First-principles data

At the DFT (r2SCAN) level, LaAg2Si2 (I4/mmm) shows a total magnetic moment of 0.00 μB per formula unit.
At the mBEEF level, orthorhombic Ni₂MnFe (Pmmm) (remark: another spin order may be lower) shows a total magnetic moment of 7.60 μB per formula unit.
At the r2SCAN+rVV10 level, triclinic TeSe₃O (P1) shows a total magnetic moment of 0.00 μB per formula unit.
According to DFT (r2SCAN), tetragonal ThIrP (I4₁md) has a total magnetic moment of 0.00 μB per formula unit.
At the revTPSS level, rhombohedral Zr₃NbC₄ (R-3m) shows a total magnetic moment of 0.00 μB per formula unit.
At the r2SCAN+rVV10 level, trigonal RbLaPuBr₆ (P-31c) shows a total magnetic moment of 6.00 μB per formula unit.
According to PBE+U, Sr2Fe7F18 (P-1) (remark: another spin order may be lower) has a total magnetic moment of 4.00 μB per formula unit.
At the r2SCAN+rVV10 level, orthorhombic TmGaS₃ (Ama2) (remark: 4f moments left out) shows a total magnetic moment of 0.00 μB per formula unit.
At the optPBE-vdW level, tetragonal Ta₂MnRu (P4/mmm) shows a total magnetic moment of 0.00 μB per formula unit.
According to DFT (r2SCAN), orthorhombic HfCoP (Pnma) has a total magnetic moment of 0.00 μB per formula unit.
According to r2SCAN+rVV10, triclinic GdIn₁₇As₆TeSe₃₅ (P1) (remark: the magnetic order is undecided) has a total magnetic moment of 7.00 μB per formula unit.
According to DFT (r2SCAN), NaMoS2 (P-1) has a total magnetic moment of 0.00 μB per formula unit.
At the DFT (PBEsol) level, monoclinic MnFe₂CoPt₂ (P2/m) (remark: another spin order may be lower) shows a total magnetic moment of 11.78 μB per formula unit.
According to hybrid DFT (HSE06), antiperovskite Mg3AsN (Pm-3m) has a total magnetic moment of 0.00 μB per formula unit.
At the r2SCAN+rVV10 level, ScInHfS5 (Cm) shows a total magnetic moment of 0.00 μB per formula unit.
According to DFT (r2SCAN), tetragonal ZnMnGa₄S₈ (P-4) has a total magnetic moment of 0.00 μB per formula unit.
At the DFT (r2SCAN) level, Sr2InTaO6 (I4/m) shows a total magnetic moment of 0.00 μB per formula unit.
According to r2SCAN+U, monoclinic Cu₃VO₄ (C2) has a total magnetic moment of 0.00 μB per formula unit.
At the DFT (r2SCAN) level, CoRuGaSi (F-43m) shows a total magnetic moment of 0.00 μB per formula unit.
At the DFT (r2SCAN) level, GaN (Pm-3n) shows a total magnetic moment of 0.00 μB per formula unit.
At the DFT (PBE) level, C14 Laves phase TiFe₂ (remark: doubtful) shows a total magnetic moment of 2.44 μB per formula unit.
At the r2SCAN+rVV10 level, orthorhombic Rb₃Cu₅Se₅ (Imm2) shows a total magnetic moment of 0.00 μB per formula unit.
According to DFT (PBE), tetragonal ZrCrN₂ (P4/mmm) (remark: another spin order may be lower) has a total magnetic moment of 2.82 μB per formula unit.
At the DFT (r2SCAN) level, monoclinic Ag₂CuInF₆ (P2₁/c) shows a total magnetic moment of 0.2 μB per formula unit.
At the hybrid DFT (HSE06) level, triclinic In₈Ga₃AlAs₁₂ (P1) shows a total magnetic moment of 0.00 μB per formula unit.
According to DFT (r2SCAN), tetragonal Au₄Al (I4/m) has a total magnetic moment of 0.00 μB per formula unit.
According to DFT (r2SCAN), NaGeIO6 (P312) has a total magnetic moment of 0.00 μB per formula unit.
At the DFT (r2SCAN) level, trigonal Ag₂MnTeO₆ (P-31c) shows a total magnetic moment of 0.00 μB per formula unit.
According to r2SCAN+rVV10, Cr2S2ICl (Pmm2) (remark: the magnetic order is undecided) has a total magnetic moment of 6.0 μB per formula unit.
At the r2SCAN+rVV10 level, monoclinic Ca₄TeS₃ (C2/m) shows a total magnetic moment of 0.00 μB per formula unit.
According to r2SCAN+U, rhombohedral TiNb₃O₆ (R-3) has a total magnetic moment of 0.00 μB per formula unit.
At the DFT (r2SCAN) level, rhombohedral ReMn₂AlO₆ (R3) (remark: another spin order may be lower) shows a total magnetic moment of 8.0 μB per formula unit.